Compound & Symmetry & Theory & Result \\
\hline
TiRhCo$_{4}$ & F-43m & PBEsol & conventional cell volume (Z = 4) 283.0 Å³ \\
KBiSe$_{2}$ & R-3m & rVV10 & conventional cell volume (hexagonal axes, 12 atoms) 373.0 Å³; volume per atom 31.08 Å³ \\